Computed values

## Ba2MgBiSb [Cmc21], Li on Mg's site
HSE06 results
(0/-) charge transition level above the VBM: 0.02 eV
(0/-) charge transition level below the CBM: 1.17 eV

## C54 RuAl₂
r²SCAN results
V_zz at the Ru nucleus: -5.92 ×10²¹ V/m²
asymmetry parameter η of the Ru EFG tensor: 0.76
absolute value of eQV_zz/h at the ruthenium nucleus: 65.9 MHz
highest ν_NQR(Ru): 18.1 MHz
V_zz at the Al nucleus: -1.97 ×10²¹ V/m²
asymmetry parameter η of the Al EFG tensor: 0.22

## Sr2Al2SiO7 [P21]
r²SCAN+U, at the ground state's structure results
Ce(III) 5d level depth below E_C (est.): 0.61 eV

## LuSc(BO₃)₂ [R3̄, no. 148]
r²SCAN results
conduction-band effective mass: 2.20 m₀

## Bi₂In₂Te₅ [P3̄m1, no. 164]
r²SCAN+rVV10 results
unscreened intraband plasma energy: 3.19 eV
lowest principal unscreened plasma frequency: 2.77 eV
lowest-energy plasmon: 15.44 eV
percentage of solar radiation absorbed by an opaque slab: 39 %
visible light transmittance of a 10 nm film: 14 %
width of the hyperbolic frequency range: 0.00 eV

## Na₂AuBi [Cmcm, no. 63]
HSE06+SOC results
a-axis Seebeck coefficient α_a (undoped, T = 300 K): -83 μV/K
a-axis Seebeck coefficient α_a (undoped, T = 600 K): -103 μV/K
a-axis Seebeck coefficient α_a (undoped, T = 900 K): -116 μV/K
thermoelectric power of the undoped crystal parallel to the b axis at 300 K: -476 μV/K
thermoelectric power of the undoped crystal parallel to the b axis at 600 K: -87 μV/K
thermoelectric power of the undoped crystal parallel to the b axis at 900 K: 52 μV/K

## Sc₃ZrPt₂ [Pmc2₁, no. 26]
r²SCAN results
ħω_p: 2.36 eV
√⟨v_F²⟩: 2.26 ×10⁵ m/s
ρ·λ: 22.2 ×10⁻¹⁶ Ω m²
minimum plasma frequency: 2.10 eV
ω_p,max: 2.54 eV
ρ × λ (best axis): 19.1 ×10⁻¹⁶ Ω m²

## CH2B3N3 [Pmm2]
r²SCAN+rVV10 results
E_form: -1.0 eV/atom